First-principles data

CsCl-type AlRu; r2SCAN meta-GGA; volume of the unit cell 26.52 Å³; number of formula units Z 1
Ga2InP3 (Cmc2_1, No. 36); DFT (PBE); unit cell volume 541.9 Å³; number of atoms in the cell 24; volume per atom 22.58 Å³
Hf3SSe9Zr2 (P3m1, No. 156); r2SCAN+D3(BJ); unit cell volume 374.3 Å³; number of formula units Z 1; volume per atom 24.95 Å³
Y3Pt2Ni (P4/mmm); MACE-MPA-0 (machine-learned potential); unit cell volume 125.2 Å³; number of atoms in the cell 6
CoTe4V (Cmmm, No. 65); PW91; unit cell volume 296.7 Å³; number of atoms in the cell 12; volume per atom 24.72 Å³
Heusler Fe2GaMn; rMS-RPBEl (remark: not the ground state; doubtful); volume of the conventional unit cell (16 atoms) 188.9 Å³
BaNa2O7Ta2 (I4/mmm, No. 139); r2SCAN meta-GGA; cell volume 327.4 Å³; number of formula units Z 2; volume per atom 13.64 Å³
TiCuAl4 (P4/nmm); EAM (force field) (remark: doubtful: it relaxed to a cell whose proportions differ from the given one's by over 8%); unit cell volume 227.6 Å³; number of formula units Z 2
CoOsV2 (P4/mmm, No. 123); r2SCAN meta-GGA; volume of the conventional unit cell 51.36 Å³; number of formula units Z 1
Ca4Sb2Te (I-42d); r2SCAN meta-GGA; unit-cell volume (28 atoms) 852.6 Å³
Al2Ru3Zr (P-3m1, No. 164); DFT (PBEsol); volume of the conventional unit cell (6 atoms) 86.75 Å³; volume per atom 14.46 Å³
α-LiO8PrW2; HSE06 hybrid DFT; unit cell volume (Z = 2) 317.8 Å³; volume per atom 13.24 Å³
Ag3Cu4Rh (I4/mmm, No. 139); DFT (PBEsol); unit cell volume 217.7 Å³; number of formula units Z 2
O3S3ScSr2W (Cm, No. 8); HSE06 hybrid DFT; cell volume 356.1 Å³; number of formula units Z 2
Heusler Co2GaHf; BEEF-vdW; volume of the unit cell (Z = 4) 220.2 Å³
Ge4La3Mg2 (C2/m, No. 12); r2SCAN meta-GGA; unit cell volume 442.3 Å³; number of atoms in the cell 18